{"formula": "strontium platinum phosphide SrPt2P2", "sg": "P4/nmm", "xc": "r2SCAN meta-GGA", "resistivity times mean free path along worst axis [×10⁻¹⁶ Ω m²]": 26.2}